1. RaIn2Br6 (R3): HSE06+D3(BJ) lowest q = 0 optical phonon frequency ν_opt (minus sign if imaginary) 24.46 cm⁻¹
2. Cs3CdPu2S6 (C2/m): r2SCAN+rVV10 per-atom electron population of the occupied Cs(5p) states 5.9, barycentre of the filled part of the Cs 5p band referenced to the Fermi energy -9.29 eV, per-atom electron population of the occupied Cd(4d) states 10, barycentre of the filled part of the Cd 4d band referenced to the Fermi energy -8.54 eV, per-atom electron population of the occupied Pu(6d) states 2.2, per-atom electron population of the occupied Pu(5f) states 5.1
3. silicon-nitrogen-hydrogen glass (36.4 at.% Si, 37.7 at.% N and 26 at.% H, 2.3 g/cc): r2SCAN+rVV10 (remark: a learned potential made the glass) calculated pressure -1.2 GPa
4. Na2Cd2TeO6 (C2/m): HSE06 hybrid DFT calculated bandgap 3.14 eV